DFT results

compound  symmetry  case  functional  result
Sc2Ru5GeB2  P4/mbm  -  r2SCAN  E_f -0.64 eV/atom
Ag2HgSnSTe3  Cc, no. 9  -  HISS  average volume per atom 31.1 Å³/atom
Mn2NiO8  -  sheet  HSE12  CBM depth below vacuum 6.27 eV
intermetallic ScRhCuAl  F-43m, no. 216  -  r2SCAN  avg. Bader charge (Sc) 1.56 e; avg. Bader charge (Rh) -2.08 e; avg. Bader charge (Cu) -0.80 e; avg. Bader charge (Al) 1.31 e